Calculations on TiVPtZn (F4̄3m) with DFT-r2SCAN yield an opaque-surface solar absorptance α_sol of 44 %, a luminous transmittance of a 10 nm thick film of 11 % and a mean interband ε″ (800–2500 nm) of 8.0.
With HSE06+SOC, we obtain for positive charge carriers (holes) in SrTiGe₂O₇ (C2) a maximum power factor divided by relaxation time at 300 K of 9.1 ×10¹⁰ W/(m K² s), a maximum power factor divided by relaxation time at 600 K of 17 ×10¹⁰ W/(m K² s) and a maximum power factor divided by relaxation time at 900 K of 18 ×10¹⁰ W/(m K² s).